With PBE, we obtain for jacobsite (manganous ferrite) a unit cell volume (Z = 8) of 603.2 Å³.

With r2SCAN, we obtain for Tl3BeF5 (I4/mcm) a unit cell volume of 616.7 Å³ and a number of formula units Z of 4.

With r2SCAN, we obtain for Ta2NiC (P63/mmc) a unit cell volume (Z = 2) of 106.1 Å³.

Calculations on Ta8Ni3C (P422) with PBEsol yield a unit cell volume of 175.2 Å³, a number of formula units Z of 1 and a volume per atom of 14.60 Å³.

Calculations on In3Al2PSb4 (R3m) with PET-MAD-S 1.6 (machine-learned potential) yield a unit cell volume (hexagonal axes) of 922.3 Å³ and a number of formula units Z of 3.

With OFR2, we obtain for AuPd2In (P4/mmm) a unit cell volume (4 atoms) of 65.28 Å³ and a volume per atom of 16.32 Å³.

Calculations on ordered CdSe0.875S0.125 (F-43m) with r2SCAN+rVV10 yield a unit cell volume (64 atoms) of 1789 Å³.

With r2SCAN, we obtain for ZrNbRu2Si2 (Pm) a unit cell volume (18 atoms) of 275.1 Å³.

With PBEsol, we obtain for ordered Rb0.5K0.5NaSe0.5S0.5 (Imm2) a unit cell volume of 669.4 Å³, a number of atoms in the cell of 24 and a volume per atom of 27.89 Å³.

Calculations on La2NiZn (Amm2) with OFR2 yield a unit cell volume (8 atoms) of 197.0 Å³.

With r2SCAN+rVV10, we obtain for Rb2CaPbBi2 (Ibam) a unit cell volume of 1002 Å³ and a number of atoms in the cell of 24.

Calculations on LaRh3 (Pm-3m) with r2SCAN yield a unit cell volume (Z = 1) of 69.44 Å³.